{"formula": "Al5O6(BO3)", "sg": "Cmc21", "case": "holes", "xc": "HSE06 + spin-orbit coupling", "remark": "The holes are so heavy that they may hop rather than move in bands, which the calculation assumes", "maximum S²σ/τ at room temperature [×10¹⁰ W/(m K² s)]": 7.8, "maximum S²σ/τ at 600 K [×10¹⁰ W/(m K² s)]": 8.9, "maximum S²σ/τ at 900 K [×10¹⁰ W/(m K² s)]": 9.3}
{"formula": "CaZrO3 (calcium zirconate)", "sg": "R3c", "case": "electrons as charge carriers", "xc": "r2SCAN + spin-orbit coupling", "maximum S²σ/τ at room temperature [×10¹⁰ W/(m K² s)]": 13, "maximum S²σ/τ at 600 K [×10¹⁰ W/(m K² s)]": 40, "maximum S²σ/τ at 900 K [×10¹⁰ W/(m K² s)]": 57}